First-principles data

- BaPtH₆ (R-3m, no. 166): HSE calculated minimum vertical gap between the valence and conduction bands 4.16 eV
- CuScSn₂S₅ (Cmc2₁, no. 36): HSE calculated minimum vertical gap between the valence and conduction bands 1.15 eV, calculated electronic band gap Eg with SOC included 0.99 eV, calculated min. direct gap (incl. SOC) 1.15 eV
- Bi₂AlSe₂BrCl₄ (P-1, no. 2): r2SCAN+rVV10 calculated minimum vertical gap between the valence and conduction bands 1.96 eV, calculated electronic band gap Eg with SOC included 0.80 eV
- Cu₂SnTe₃ (Imm2, no. 44): HSE calculated minimum vertical gap between the valence and conduction bands 0.30 eV, calculated electronic band gap Eg with SOC included 0.00 eV
- YPSe₃S (P-1, no. 2): HSE calculated minimum vertical gap between the valence and conduction bands 2.18 eV, calculated electronic band gap Eg with SOC included 2.09 eV
- Bi4SbSi5O18 (Pm): HSE calculated minimum vertical gap between the valence and conduction bands 3.64 eV, crystallographic density Dx 5.59 g/cc, energy relative to the most stable decomposition products 76 meV atom⁻¹
- KLiPbO₂ (C2/m, no. 12): HSE calculated minimum vertical gap between the valence and conduction bands 3.57 eV, calculated electronic band gap Eg with SOC included 3.32 eV, calculated min. direct gap (incl. SOC) 3.55 eV
- TiSn₂O₆ (Cmmm, no. 65): HSE calculated minimum vertical gap between the valence and conduction bands 3.33 eV
- CsSrYCl₆ (P312, no. 149): r2SCAN+rVV10 calculated minimum vertical gap between the valence and conduction bands 5.99 eV
- K₃V₂Br₂F₅ (I4/mmm, no. 139): HSE calculated minimum vertical gap between the valence and conduction bands 4.29 eV
- LiLuAl₄C₄ (P-3m1, no. 164): HSE calculated minimum vertical gap between the valence and conduction bands 2.05 eV
- NaCoNp₂S₄ (Cmcm, no. 63): HSE calculated minimum vertical gap between the valence and conduction bands 0.88 eV
- Tl₂ZnCoF₆ (Fm-3m, no. 225): r2SCAN+U calculated minimum vertical gap between the valence and conduction bands 3.93 eV, calculated electronic band gap Eg with SOC included 3.82 eV
- TlSrBiTeO₆ (F-43m, no. 216): r2SCAN+rVV10 calculated minimum vertical gap between the valence and conduction bands 2.26 eV
- FrAg₃O₂ (P-3m1, no. 164): HSE calculated minimum vertical gap between the valence and conduction bands 2.70 eV, calculated electronic band gap Eg with SOC included 2.46 eV, calculated min. direct gap (incl. SOC) 2.67 eV
- SrZnAsBr (R-3m, no. 166): HSE calculated minimum vertical gap between the valence and conduction bands 1.35 eV, calculated electronic band gap Eg with SOC included 1.26 eV